Calculated properties

[r2SCAN+rVV10 with HSE06 band edges] monoclinic silicon arsenide (C2/m, #12), V_As, lattice site 4i, frac. coords [0.35, 0, 0.95] (remark: further charges may be stable): 300 K emission peak width (FWHM) for capture of a CBM electron by the 0 charge state = 0.23 eV
[r2SCAN] WPd6Pt2 (C2/m): ρ × λ (worst axis) = 18.5 ×10⁻¹⁶ Ω m²
[r2SCAN+rVV10] ZnCaK2As2 (Ibam, #72): number of electrons in occupied 3p states per K atom = 6.0, K 3p-band center vs. VBM (occupied states) = -14.53 eV, number of electrons in occupied 3d states per Zn atom = 10, Zn 3d-band center vs. VBM (occupied states) = -6.46 eV, number of electrons in occupied 4s states per As atom = 1.8, As 4s-band center vs. VBM (occupied states) = -9.63 eV
[r2SCAN] La4RuSn (C2/c): La–Ru nearest-neighbor distance = 2.75 Å, La–Sn nearest-neighbor distance = 3.30 Å